Computed values

Q: What does r²SCAN+rVV10 give for Hg2CdTeSe2 (space group Cmc2_1, #36)?
A: The B/G ratio is 3.87, the longitudinal sound velocity v_L is 3.02 km/s, the transverse wave speed c_T is 1.32 km/s, the average acoustic velocity is 1.49 km/s, the Θ_D is 142 K and the κ_min is 0.32 W/mK.

Task: estimate the r2SCAN result for Sr2ScPd3As4 (space group P-4m2, #115).
Answer: ε″ (interband, 0.5 eV) 39, ε″ (interband, 0.75 eV) 19, ε″ (interband, 1 eV) 10, ε″ (interband, 1.25 eV) 8.9, ε″ (interband, 1.5 eV) 7.3 and ε″ (interband, 2 eV) 8.9

Q: What does r2SCAN give for Sc2Rh5SiB2 (space group P4/mbm)?
A: The maximum phonon energy is 80 meV.

Task: estimate the r²SCAN+rVV10 result for amorphous Al50Si34B16 oxide (remark: a learned potential made the glass).
Answer: mass density 2.56 g/cm^3

Task: estimate the r²SCAN+U result for ordered Rb0.5Li0.5FeO2 (space group P2_1, #4).
Answer: computed lowest direct bandgap 3.08 eV

Q: What does r²SCAN + SOC give for AgCdGaTe3 (space group Cm) (remark: The undoped crystal's own electrons and holes change the coefficient by 10 μV/K or more up to 10¹⁹ per cm³ at 600 K and up to 10¹⁹ at 900 K, and the second set's often at heavier doping and lower temperature too. Those values, of which some even have their sign reversed, hang on the gap, and on giving electrons and holes the same relaxation time. r2SCAN usually makes a gap too narrow. HSE06 gives these bands a gap of 0.61 eV)?
A: The Seebeck coefficient S of the undoped material at room temperature along the principal axis of lowest conductivity is -426 uV/K, the Seebeck coefficient S of the undoped material at 600 K along the principal axis of lowest conductivity is -279 uV/K and the Seebeck coefficient S of the undoped material at 900 K along the principal axis of lowest conductivity is -245 uV/K.

Task: estimate the r2SCAN result for CoNiIr4Si4 (space group P-3m1, #164) (1 + 1 superlattice).
Answer: density of states within about 0.4 eV of the Fermi energy 0.337 states/eV per atom

Task: estimate the HSE06 + SOC result for hole carriers in Cu3VSeS3 (space group R3m, #160).
Answer: 600 K Seebeck coefficient when doped to 1e+18 carriers per cubic centimeter 652 uV/K, 600 K Seebeck coefficient when doped to 1e+19 carriers per cubic centimeter 456 uV/K, 600 K Seebeck coefficient when doped to 1e+20 carriers per cubic centimeter 270 uV/K and 600 K Seebeck coefficient when doped to 1e+21 carriers per cubic centimeter 117 uV/K

Q: What does r2SCAN give for Mn2Pd3Pt (space group Cmmm)?
A: The nearest-neighbour Mn–Pd distance is 2.70 Å, the nearest-neighbour Mn–Pt distance is 2.74 Å and the smallest palladium–palladium separation d_min is 2.74 Å.

Task: estimate the r²SCAN+rVV10 result for RaLa2ZnS5 (space group I4/mcm).
Answer: energy above the convex hull 0.0 meV atom⁻¹, cohesion energy 5.21 eV atom⁻¹, ρ 5.51 g/cm^3 and SOC-corrected formation energy -2.191 eV atom⁻¹

Q: What does r2SCAN give for Y8NSe3S3 (space group R-3m, #166)?
A: The ε″ (interband, 0.5 eV) is 51, the ε″ (interband, 0.75 eV) is 50, the ε″ (interband, 1 eV) is 30, the ε″ (interband, 1.25 eV) is 23, the ε″ (interband, 1.5 eV) is 18 and the ε″ (interband, 2 eV) is 9.3.

Task: estimate the r²SCAN with HSE06 band edges result for V on As's site in Ga2Al2As2O9 (space group Pbam).
Answer: number of unpaired spins in charge state +2 0.00, number of unpaired spins in charge state +1 1, number of unpaired spins in charge state 0 2 and number of unpaired spins in charge state -1 1